## V₆RhAu [Pm-3, no. 200]
r2SCAN results
calculated energy gap: 0.00 eV

## MnSn2SbS5 [Cmc21]
r²SCAN+rVV10 results
Fermi-level DOS projected onto Mn 3d orbitals (per eV per Mn atom): 0.22
Fermi-level DOS projected onto Sn 5s orbitals (per eV per Sn atom): 0.056
Fermi-level DOS projected onto Sn 5p orbitals (per eV per Sn atom): 0.032
Fermi-level DOS projected onto Sb 5s orbitals (per eV per Sb atom): 0.040
Fermi-level DOS projected onto Sb 5p orbitals (per eV per Sb atom): 0.024
Fermi-level DOS projected onto S 3p orbitals (per eV per S atom): 0.13